Compound	Symmetry	Method	Remark	Result
VZr₂Se₂S₄	C2/m	r2SCAN+D3(BJ)	another spin order may be lower	magnetic moment 1.03 μB/formula unit
SrFe4Si6	I-42m	r²SCAN	-	total magnetic moment 0.00 μB per formula unit
perovskite samarium chromite	-	PBE+D3	in its own antiferromagnetic order; 4f moments left out	magnetic moment 0.00 μB per formula unit
alpha-yttrium disilicate	-	r²SCAN	-	total spin moment per formula unit 0.00 μB
Ba₈Ge₂Si	C2/m	r²SCAN	-	net moment per formula unit 0.00 μB
Zn₃MnS₄	P3m1	r²SCAN	-	net magnetic moment 0.00 μB/formula unit
Fe₂Pt₉Ga	P4/mmm	r²SCAN	-	total spin moment per formula unit 0.00 μB
molybdenum diarsenide	Cmc2₁	r²SCAN	-	magnetic moment 0.00 μB/formula unit